With DFT-PBEsol, we obtain for Sn₂Mn₄CN in P3̄m1, No. 164 (remark: another spin order may be lower) a total spin moment of 6.68 μB per formula unit.
Calculations on TaO₅P in C2/c, No. 15 with DFT-PBEsol yield a total spin moment of 0.00 μB per formula unit.
Calculations on GaAsO3 in Pnma with r2SCAN+rVV10 yield a total spin moment of 0.00 μB per formula unit.
Calculations on Cd₃HgLi₈Cl₁₆ in Pm, No. 6 with DFT-r2SCAN yield a total spin moment of 0.00 μB per formula unit.
With r2SCAN+rVV10, we obtain for NiLa₃ in Pnma, No. 62 a total spin moment of 0.00 μB per formula unit.
With r2SCAN+rVV10, we obtain for YAl3C3 in R3m a total spin moment of 0.00 μB per formula unit.
Calculations on TaMn₂CoO₆ in P1, No. 1 with TM yield a total spin moment of 2.0 μB per formula unit.
With PBEsol+SOC, we obtain for WCo3 in P-6m2 (remark: other calculations of this phase find no net moment) a total spin moment of 3.73 μB per formula unit.
Calculations on PdLi in Fd3̄m, No. 227 with DFT-r2SCAN yield a total spin moment of 0.00 μB per formula unit.
With DFT-r2SCAN, we obtain for CaBeC in P-6m2 a total spin moment of 0.00 μB per formula unit.
With DFT-r2SCAN, we obtain for Pd₅PtCo in R3m, No. 160 (remark: another spin order may be lower) a total spin moment of 3.94 μB per formula unit.
Calculations on La₅BaTe₈ in I4̄, No. 82 with DFT-PBEsol yield a total spin moment of 0.00 μB per formula unit.
With DFT-r2SCAN, we obtain for RhFe₂Si in R3̄m, No. 166 a total spin moment of 5.29 μB per formula unit.
Calculations on CdGaSbTe in R3m with r2SCAN+rVV10 yield a total spin moment of 0.00 μB per formula unit.
With DFT-HSE06, we obtain for Y₄SrGeTe₅ in C2/m, No. 12 a total spin moment of 0.00 μB per formula unit.
With r2SCAN+rVV10, we obtain for Mg3Se2S in Cc a total spin moment of 0.00 μB per formula unit.
Calculations on FePdMn2N in P4/mmm with rSCAN (remark: another spin order may be lower) yield a total spin moment of 10.57 μB per formula unit.
Calculations on ScSi₃ in I4/mmm, No. 139 with DFT-r2SCAN yield a total spin moment of 0.00 μB per formula unit.
With DFT-r2SCAN, we obtain for Ti₆Co₃Li₃O₁₆ in P2₁, No. 4 a total spin moment of 0.00 μB per formula unit.
With r2SCAN+D4, we obtain for Ge₂SiP₃ in C2/m, No. 12 a total spin moment of 0.00 μB per formula unit.
With DFT-r2SCAN, we obtain for Cu₄S₃ in R3̄m, No. 166 a total spin moment of 0.00 μB per formula unit.
Calculations on CdMg₃O₄ in Pmn2₁, No. 31 with DFT-HSE06 yield a total spin moment of 0.00 μB per formula unit.
Calculations on Co₂Rh₃Ru in P3m1, No. 156 with DFT (LDA) (remark: another spin order may be lower) yield a total spin moment of 3.19 μB per formula unit.
Calculations on Al₂Au₂Co in I4/mmm, No. 139 with DFT-PBEsol (remark: another spin order may be lower) yield a total spin moment of 1.71 μB per formula unit.